Formula; Symmetry; Case; Method; Frequency of the lowest Γ-point optical mode (negative values denote imaginary frequencies) [cm-1]
SrGeNb2O8; C2/m, #12; (001)-plane biaxial strain: -2%; DFT-HSE06; 57.48
Ca4SeS2Te; Pmmm; -; DFT-r2SCAN; 75.86